DFT results

r²SCAN gives ZrGa2Ge (I4/mmm, No. 139) a bulk modulus B of 103 GPa.

r²SCAN gives BaCaAu5Si2 (P4/mmm) an ε1 at 633 nm of -4.7 and an imaginary part of the dielectric function at 633 nm of 12.

r²SCAN predicts that the (001) surface of Ag2MnGeTe4 (I-42m) has a surface energy γ of 0.24 J/m².

GGA-PBEsol gives La8P4S3 (C2/m, No. 12) a Debye temperature ΘD from the average sound velocity of 300.5 K.

r²SCAN predicts that Sr2Ru2Rh3B4 (Fmmm, No. 69) has a ruthenium 4d occupation number per atom of 7.4, an EF-referenced center of mass of the occupied Ru 4d partial DOS of -2.69 eV, a rhodium 4d occupation number per atom of 8.3, an EF-referenced center of mass of the occupied Rh 4d partial DOS of -2.64 eV, a boron 2p occupation number per atom of 2.4 and an EF-referenced center of mass of the occupied B 2p partial DOS of -3.54 eV.

GGA-PBEsol predicts that MnFeB (P63mc, No. 186) has a calculated density of 7.67 g/cc, an E_compound − E_competing phases of 282 meV per atom and an electronic DOS g(EF) of 0.55 per eV per atom.

r²SCAN gives defect zinc-blende Si3P4 an E_above_hull of 31 meV per atom, an atomisation energy per atom of 4.08 eV/atom and a calculated density of 2.63 g/cc.

r²SCAN predicts that La6Sb4O12Se3 (Fd-3m) has a first moment of the normalized lanthanum partial phonon density of states of 131 cm^-1, a first moment of the normalized antimony partial phonon density of states of 157 cm^-1, a first moment of the normalized oxygen partial phonon density of states of 390 cm^-1 and a first moment of the normalized selenium partial phonon density of states of 92 cm^-1.

r²SCAN gives Ba2Mg6AgGa (R-3m, No. 166) a gallium 4p occupation number per atom of 4.0 and an EF-referenced center of mass of the occupied Ga 4p partial DOS of -1.94 eV.

r²SCAN predicts that Zr2Bi (Cmcm, No. 63) has an interband part of Im ε(ω) at a photon energy of 0.5 eV of 51, an interband part of Im ε(ω) at a photon energy of 0.75 eV of 37, an interband part of Im ε(ω) at a photon energy of 1 eV of 30, an interband part of Im ε(ω) at a photon energy of 1.25 eV of 27, an interband part of Im ε(ω) at a photon energy of 1.5 eV of 28 and an interband part of Im ε(ω) at a photon energy of 2 eV of 19.

HSE06 with spin–orbit coupling gives Ruddlesden-Popper Ba3Zr2S7 (I4/mmm, No. 139) a relaxation-time-normalized electrical conductivity of the undoped crystal parallel to the a axis at 600 K of 9.4e-05 ×10¹⁸ per Ω m s, a relaxation-time-normalized electrical conductivity of the undoped crystal parallel to the a axis at 900 K of 0.0097 ×10¹⁸ per Ω m s, a conductivity-to-relaxation-time ratio (undoped, c direction, 600 K) of 1.1e-05 ×10¹⁸ per Ω m s and a conductivity-to-relaxation-time ratio (undoped, c direction, 900 K) of 0.00072 ×10¹⁸ per Ω m s.

r²SCAN predicts that Tc5Si3 (I4/mcm, No. 140) has an upper limit of the phonon spectrum of 535 cm^-1, a ⟨ωph⟩ of 230 cm^-1, a first-moment Debye temperature of 442 K, a width of the largest phonon bandgap of 0 cm^-1, a zero-point energy of 42.8 meV per atom and an isochoric specific heat capacity (298 K) of 0.309 kJ/(kg K).

r2SCAN with spin–orbit coupling predicts that C3H5F6FeN4O3P (P-1, No. 2) has a SOC-induced valence-band spin splitting of 0.00 meV, a k-linear spin-splitting coefficient of the valence band of 0.00 eV Å, a conduction-band spin splitting of 0.00 meV and a conduction-band spin-splitting constant α of 0.00 eV Å.

r2SCAN with spin–orbit coupling predicts that free carriers (electrons) in Sr2P2S6 (P21/c, No. 14) has a Seebeck coefficient α for a doping density of 1e+18/cm³ at 900 K of -738 uV/K, a Seebeck coefficient α for a doping density of 1e+19/cm³ at 900 K of -539 uV/K, a Seebeck coefficient α for a doping density of 1e+20/cm³ at 900 K of -342 uV/K and a Seebeck coefficient α for a doping density of 1e+21/cm³ at 900 K of -153 uV/K.

r²SCAN gives Ni6Cu2N (Fm-3m, No. 225) an interband part of Im ε(ω) at a photon energy of 0.5 eV of 137, an interband part of Im ε(ω) at a photon energy of 0.75 eV of 53, an interband part of Im ε(ω) at a photon energy of 1 eV of 35, an interband part of Im ε(ω) at a photon energy of 1.25 eV of 23, an interband part of Im ε(ω) at a photon energy of 1.5 eV of 21 and an interband part of Im ε(ω) at a photon energy of 2 eV of 17.

MVS gives a neutral In vacancy (next to 1 As and 3 P) in In2Al5P3As4 (P1, No. 1) (cell size N_atoms = 42) a M_tot per cell of 1.054 Bohr magnetons and a largest single-site spin moment (m_max) of 0.353 Bohr magnetons.